DFT results

When scheelite-type LuO₄V (I4₁/a) is calculated with r²SCAN, the specific heat at 300 K is 0.385 J/(g K). We ran r²SCAN on Be2Si2As3P (C2) and found that its specific heat at 300 K is 0.487 J/(g K). We ran r2SCAN+rVV10 on ordered In₀.₇₅Ga₀.₂₅Sb (P-43m) and found that its specific heat at 300 K is 0.214 J/(g K). When O₁₉Ta₇Y (P-6c2) is calculated with r²SCAN, the specific heat at 300 K is 0.306 J/(g K). When Sc2Se3 (Fddd) is calculated with r²SCAN, the specific heat at 300 K is 0.365 J/(g K). We ran r²SCAN on SrBi2O6 (P-31m) and found that its specific heat at 300 K is 0.301 J/(g K). We ran r²SCAN on GeMgN₄Sr₃ (Pnna) and found that its specific heat at 300 K is 0.446 J/(g K). When tetragonal AgGaS₂ is calculated with r²SCAN, the specific heat at 300 K is 0.378 J/(g K). We ran r²SCAN on huntite-type Al₃B₄O₁₂Y and found that its specific heat at 300 K is 0.725 J/(g K). When cubic Gd₂O₃ is calculated with r²SCAN, the specific heat at 300 K is 0.290 J/(g K). We ran r²SCAN on Ba₄O₉Ta₂ (P6₃/m) and found that its specific heat at 300 K is 0.295 J/(g K). We ran r²SCAN on B20 RuSi and found that its specific heat at 300 K is 0.334 J/(g K). We ran r²SCAN on Ag₃Ge₃P₆Sn₂ (I-43m) and found that its specific heat at 300 K is 0.333 J/(g K).